Q: What does r2SCAN+rVV10 give for ZnSnF4 in Cmc2_1, orthorhombic?
A: The unit cell volume (Z = 4) is 333.8 Å³.

Q: What does DFT-r2SCAN give for LiGdRhSb in F-43m?
A: The volume of the unit cell is 295.0 Å³, the number of formula units Z is 4 and the volume per atom is 18.44 Å³.

Q: What does r2SCAN+rVV10 give for PbLa4I5 in C2/m, monoclinic?
A: The volume of the conventional unit cell is 795.0 Å³, the number of atoms in the cell is 20 and the volume per atom is 39.75 Å³.

Task: estimate the DFT (LDA) result for 3C-GeC.
Answer: volume of the conventional unit cell 91.48 Å³ and number of atoms in the cell 8

Task: estimate the DFT-r2SCAN result for YMn8Ga4 in I-4m2, tetragonal.
Answer: cell volume V 414.7 Å³ and number of atoms in the cell 26

Task: estimate the PBEsol+D3 result for RbLiH2Br4 in I222, orthorhombic.
Answer: unit cell volume 406.9 Å³ and number of formula units Z 2

Task: estimate the DFT-r2SCAN result for Nb5Ru3 in P4/mmm, tetragonal.
Answer: cell volume (8 atoms) 130.8 Å³

Task: estimate the DFT-r2SCAN result for Ac2MnSnS6 in P2_1/c, monoclinic.
Answer: volume of the unit cell (20 atoms) 475.6 Å³